We ran r2SCAN meta-GGA on Y$_{5}$GeS$_{5}$ [C2/m, no. 12] and found that its unit-cell volume (22 atoms) is 528.2 Å³.

When HgCuAgGeTe$_{4}$ [I-4, no. 82] is calculated with r²SCAN+rVV10, the unit cell volume is 477.3 Å³ and the number of atoms in the cell is 16.

We ran r2SCAN meta-GGA on γ′-Co$_{3}$Ta and found that its unit cell volume is 47.40 Å³, its number of formula units Z is 1 and its volume per atom is 11.85 Å³.

We ran r²SCAN+rVV10 on BaTe$_{3}$O$_{8}$ [P4$_{2}$/m, no. 84] and found that its cell volume V is 330.5 Å³ and its number of atoms in the cell is 24.

When Bi$_{2}$CdTe$_{2}$Se$_{2}$ [C2, no. 5] is calculated with PET-OMat-S (machine-learned potential), the volume of the conventional unit cell is 462.7 Å³, the number of formula units Z is 2 and the volume per atom is 33.05 Å³.

When Fe$_{3}$MgB$_{8}$O$_{16}$ [P-4, no. 81] is calculated with r²SCAN+U, the cell volume is 236.9 Å³, the number of atoms in the cell is 28 and the volume per atom is 8.460 Å³.

We ran r2SCAN meta-GGA on FeCaC$_{2}$ [Cc, no. 9] and found that its unit cell volume (16 atoms) is 205.0 Å³ and its volume per atom is 12.81 Å³.

When NaNbO3 [Pm-3m] is calculated with GGA-PBE, the conventional cell volume (5 atoms) is 63.12 Å³.

We ran DFT-LDA on Pt2Mo-type Ni$_{2}$V and found that its unit cell volume is 64.03 Å³, its number of atoms in the cell is 6 and its volume per atom is 10.67 Å³.

When Ba2Sn [Fm-3m] is calculated with r2SCAN meta-GGA, the unit cell volume (12 atoms) is 598.1 Å³.

We ran GGA-PBEsol on WNb$_{2}$Ge$_{2}$ [P4/mbm, no. 127] and found that its volume of the unit cell (Z = 2) is 158.9 Å³ and its volume per atom is 15.89 Å³.

We ran DFT-LDA on K4HgP2 [R-3m] and found that its conventional cell volume (hexagonal axes) is 693.6 Å³ and its number of atoms in the cell is 21.

We ran MACE-MPA-0 (machine-learned potential) on TaMo5Ir6 [Pmm2] and found that its cell volume (12 atoms) is 182.1 Å³ and its volume per atom is 15.18 Å³.

When rock-salt lead telluride is calculated with SevenNet-l3i5 (machine-learned potential), the cell volume (Z = 4) is 283.3 Å³.

We ran r²SCAN+rVV10 on BeTiAs [P4/nmm, no. 129] and found that its unit cell volume (Z = 2) is 80.88 Å³ and its volume per atom is 13.48 Å³.

We ran r2SCAN meta-GGA on Au$_{3}$MgBa$_{6}$ [P2$_{1}$/m, no. 11] and found that its cell volume is 889.8 Å³, its number of atoms in the cell is 20 and its volume per atom is 44.49 Å³.